{"formula": "Au3Cu4In2", "sg": "C2/m, monoclinic", "xc": "SevenNet-l3i5 (machine-learned potential)", "unit cell volume (18 atoms) [Å³]": 290.8, "volume per atom [Å³]": 16.15}
{"formula": "KS2Sb", "sg": "C2/c, monoclinic", "xc": "GGA-PBE", "volume of the conventional unit cell [Å³]": 499.4, "number of formula units Z": 4}
{"formula": "F5Nb", "sg": "C2/m, monoclinic", "xc": "PET-OMATPES (a learned potential that was trained on r²SCAN), at its own relaxed structure and not DFT's", "unit cell volume (Z = 8) [Å³]": 668.6}
{"formula": "AgAuPdSn", "sg": "F-43m, cubic", "xc": "GGA-PBEsol", "unit-cell volume (Z = 4) [Å³]": 276.4}